First-principles data

Formula & Symmetry & Theory & Result \\
\hline
Sc$_2$Pt & Pnma, no. 62 & PBEsol with spin–orbit coupling & Δ$_{SC}$ 0.13 meV; superconducting London penetration depth 130 nm; coherence length 160 nm; phonon-enhanced Sommerfeld coefficient 12 mJ/(K² mol of formula units); density of states at the Fermi level for both spins 1.15 per eV per atom; ω$_p$ 1.8 eV \\
Nb$_3$Ru$_4$Cu & I4/mmm, no. 139 & r2SCAN & Δ$_{SC}$ 0.21 meV; superconducting gap spread 100 %; superconducting London penetration depth 87 nm; coherence length 230 nm; phonon-enhanced Sommerfeld coefficient 10 mJ/(K² mol of formula units); density of states at the Fermi level for both spins 0.37 per eV per atom \\
Li$_2$AgIn & F-43m, no. 216 & r2SCAN & Δ$_{SC}$ 0.034 meV; superconducting London penetration depth 31 nm; coherence length 4800 nm; phonon-enhanced Sommerfeld coefficient 4.1 mJ/(K² mol of formula units); density of states at the Fermi level for both spins 0.31 per eV per atom; ω$_p$ 7.5 eV \\
tetragonal GeP & I4mm, no. 107 & r2SCAN & Δ$_{SC}$ 0.024 meV; superconducting London penetration depth 28 nm; coherence length 9900 nm; phonon-enhanced Sommerfeld coefficient 1.3 mJ/(K² mol of formula units); density of states at the Fermi level for both spins 0.20 per eV per atom; ω$_p$ 8.2 eV \\
CaSi$_3$ & I4/mmm, no. 139 & r2SCAN & Δ$_{SC}$ 0.31 meV; superconducting gap spread 27 %; superconducting London penetration depth 53 nm; coherence length 320 nm; phonon-enhanced Sommerfeld coefficient 4.0 mJ/(K² mol of formula units); density of states at the Fermi level for both spins 0.28 per eV per atom \\
Ge$_5$Te$_6$ & R-3m, no. 166 & PBEsol with spin–orbit coupling & Δ$_{SC}$ 0.31 meV; superconducting gap spread 42 %; superconducting London penetration depth 70 nm; coherence length 200 nm; phonon-enhanced Sommerfeld coefficient 24 mJ/(K² mol of formula units); density of states at the Fermi level for both spins 0.55 per eV per atom \\
La$_2$NiPt$_3$Si$_4$ & P-4m2, no. 115 & r2SCAN & Δ$_{SC}$ 0.87 meV; superconducting gap spread 81 %; superconducting London penetration depth 63 nm; coherence length 59 nm; phonon-enhanced Sommerfeld coefficient 26 mJ/(K² mol of formula units); density of states at the Fermi level for both spins 0.59 per eV per atom \\
NaZr$_2$AsTe$_2$ & R-3m, no. 166 & PBEsol with spin–orbit coupling & Δ$_{SC}$ 0.077 meV; superconducting London penetration depth 84 nm; coherence length 900 nm; phonon-enhanced Sommerfeld coefficient 6.7 mJ/(K² mol of formula units); density of states at the Fermi level for both spins 0.33 per eV per atom; ω$_p$ 2.8 eV \\
LaCu$_2$GaSi & P4/nmm, no. 129 & r2SCAN & Δ$_{SC}$ 0.051 meV; superconducting London penetration depth 46 nm; coherence length 1900 nm; phonon-enhanced Sommerfeld coefficient 7.0 mJ/(K² mol of formula units); density of states at the Fermi level for both spins 0.42 per eV per atom; ω$_p$ 5.1 eV \\
cubic Laves phase LaIr$_2$ & - & PBEsol with spin–orbit coupling & Δ$_{SC}$ 0.093 meV; superconducting London penetration depth 110 nm; coherence length 370 nm; phonon-enhanced Sommerfeld coefficient 6.4 mJ/(K² mol of formula units); density of states at the Fermi level for both spins 0.61 per eV per atom; ω$_p$ 2.3 eV \\
V$_2$CP MAX phase & P6$_3$/mmc, no. 194 & r2SCAN & Δ$_{SC}$ 0.030 meV; superconducting London penetration depth 55 nm; coherence length 2200 nm; phonon-enhanced Sommerfeld coefficient 5.1 mJ/(K² mol of formula units); density of states at the Fermi level for both spins 0.40 per eV per atom; ω$_p$ 4.2 eV \\
Sc$_5$Rh$_4$Si$_{10}$ & P4/mbm, no. 127 & PBEsol & Δ$_{SC}$ 0.91 meV; superconducting gap spread 77 %; superconducting London penetration depth 89 nm; coherence length 47 nm; phonon-enhanced Sommerfeld coefficient 33 mJ/(K² mol of formula units); density of states at the Fermi level for both spins 0.41 per eV per atom \\
Ti$_3$NiAl$_2$O & Fd-3m, no. 227 & r2SCAN & Δ$_{SC}$ 0.079 meV; superconducting London penetration depth 130 nm; coherence length 330 nm; phonon-enhanced Sommerfeld coefficient 12 mJ/(K² mol of formula units); density of states at the Fermi level for both spins 0.53 per eV per atom; ω$_p$ 1.8 eV \\
Pt3Sn4 & R-3m & r2SCAN & Δ$_{SC}$ 0.043 meV; superconducting London penetration depth 39 nm; coherence length 3300 nm; phonon-enhanced Sommerfeld coefficient 7.3 mJ/(K² mol of formula units); density of states at the Fermi level for both spins 0.31 per eV per atom; ω$_p$ 6.1 eV \\
Sr$_4$Bi$_3$ & I-43d, no. 220 & r2SCAN & Δ$_{SC}$ 0.046 meV; superconducting London penetration depth 130 nm; coherence length 710 nm; phonon-enhanced Sommerfeld coefficient 21 mJ/(K² mol of formula units); density of states at the Fermi level for both spins 0.86 per eV per atom; ω$_p$ 1.8 eV \\
LaRu$_3$B$_2$ & P6/mmm, no. 191 & r2SCAN & Δ$_{SC}$ 0.53 meV; superconducting gap spread 80 %; superconducting London penetration depth 56 nm; coherence length 98 nm; phonon-enhanced Sommerfeld coefficient 15 mJ/(K² mol of formula units); density of states at the Fermi level for both spins 0.61 per eV per atom \\
Ti4N5 & I4/m & r2SCAN & Δ$_{SC}$ 2.2 meV; superconducting gap spread 120 %; superconducting London penetration depth 79 nm; coherence length 22 nm; phonon-enhanced Sommerfeld coefficient 9.4 mJ/(K² mol of formula units); density of states at the Fermi level for both spins 0.22 per eV per atom \\
Sc$_4$SeS$_3$ & Cmmm, no. 65 & r2SCAN & Δ$_{SC}$ 0.29 meV; superconducting gap spread 95 %; superconducting London penetration depth 61 nm; coherence length 240 nm; phonon-enhanced Sommerfeld coefficient 13 mJ/(K² mol of formula units); density of states at the Fermi level for both spins 0.46 per eV per atom \\